Calculated properties

r2SCAN gives NaAg2BiO4 [P2/c] (temperature: 300) a Γ_4ph/Γ_total of heat-carrying phonons at 300 K (r2SCAN, BTE) of 18 % and a Λ_50 at 300 K (phonon BTE, r2SCAN) of 6.5 nm.
r2SCAN gives RhPS [P2_13] (temperature: 300) a Γ_4ph/Γ_total of heat-carrying phonons at 300 K (r2SCAN, BTE) of 2 % and a Λ_50 at 300 K (phonon BTE, r2SCAN) of 197.6 nm.
r2SCAN gives 2H-TaNaS2 (temperature: 300) a Γ_4ph/Γ_total of heat-carrying phonons at 300 K (r2SCAN, BTE) of 7 % and a Λ_50 at 300 K (phonon BTE, r2SCAN) of 67.7 nm.
r2SCAN gives ScAlO3 [R3m] (temperature: 300) a Γ_4ph/Γ_total of heat-carrying phonons at 300 K (r2SCAN, BTE) of 5 % and a Λ_50 at 300 K (phonon BTE, r2SCAN) of 56.0 nm.